DFT results

With DFT (r2SCAN), we obtain for CoNiZn2 (Cmmm) a DOS(E_F) of 0.31 per eV per atom.
Calculations on HfTi3Se (Pnma) with DFT (r2SCAN) yield a DOS(E_F) of 0.78 per eV per atom.
With DFT (r2SCAN), we obtain for CaRh6Sn3Si (P-6m2) a DOS(E_F) of 0.52 per eV per atom.
Calculations on Ca₄RhPt intermetallic (C2/c, monoclinic) with DFT (r2SCAN) yield a DOS(E_F) of 0.45 per eV per atom.
Calculations on Ag₅GaAl₂ intermetallic (Immm, orthorhombic) with DFT (r2SCAN) yield a DOS(E_F) of 0.28 per eV per atom.
With DFT (r2SCAN), we obtain for Mg₃Pd₂Sn₃ intermetallic (Cmcm, orthorhombic) a DOS(E_F) of 0.43 per eV per atom.
With DFT (r2SCAN), we obtain for Ag₃Sc₂SnSe₆ (silver scandium tin selenide) (C2/m, monoclinic) a DOS(E_F) of 0.18 per eV per atom.
With r²SCAN+rVV10, we obtain for Y₈GeTe₄Se₃ (R-3m, rhombohedral) a DOS(E_F) of 0.40 per eV per atom.
Calculations on SrPdSn2 (Cmcm) with DFT (r2SCAN) yield a DOS(E_F) of 0.39 per eV per atom.
Calculations on EuZn₂Sb₂ (europium zinc antimonide) (P-3m1, trigonal) with r²SCAN+rVV10 yield a DOS(E_F) of 0.12 per eV per atom.
With DFT (r2SCAN), we obtain for YRhGa₄Al intermetallic (P4/mmm, tetragonal) a DOS(E_F) of 0.26 per eV per atom.
With DFT (r2SCAN), we obtain for MgRh₅Al₄ intermetallic (P4/mmm, tetragonal) a DOS(E_F) of 0.15 per eV per atom.
Calculations on WNi4Pt3 (C2/m) with DFT (r2SCAN) yield a DOS(E_F) of 0.74 per eV per atom.
Calculations on Mg₃InGa₈ intermetallic (P3m1, trigonal) with DFT (r2SCAN) yield a DOS(E_F) of 0.36 per eV per atom.
With DFT (r2SCAN), we obtain for Zr2Rh5Sn (Pbam) a DOS(E_F) of 0.44 per eV per atom.
With DFT (r2SCAN), we obtain for Zr₂AgGa intermetallic (Fm-3m, cubic) a DOS(E_F) of 0.24 per eV per atom.
Calculations on Rb2PuHfTe4 (P2/m) with r²SCAN+rVV10 yield a DOS(E_F) of 0.49 per eV per atom.
With DFT (r2SCAN), we obtain for Y₅CuGa₄ intermetallic (P4/mmm, tetragonal) a DOS(E_F) of 0.59 per eV per atom.
With DFT (r2SCAN), we obtain for Sc2Cu3Au (P4mm) a DOS(E_F) of 0.34 per eV per atom.
With DFT (r2SCAN), we obtain for Ta4Nb3Ni6 (R-3m) a DOS(E_F) of 1.03 per eV per atom.
With DFT (r2SCAN), we obtain for CaMgRu₂Ge₂ (calcium magnesium ruthenium germanide) (P4mm, tetragonal) a DOS(E_F) of 0.40 per eV per atom.
With DFT (r2SCAN), we obtain for Mg₈RuAu₂ intermetallic (Immm, orthorhombic) a DOS(E_F) of 0.34 per eV per atom.
Calculations on Mg₆Pd₂Sn intermetallic (Immm, orthorhombic) with DFT (r2SCAN) yield a DOS(E_F) of 0.37 per eV per atom.
Calculations on Mg₃Rh₄In intermetallic (R-3m, rhombohedral) with DFT (r2SCAN) yield a DOS(E_F) of 0.42 per eV per atom.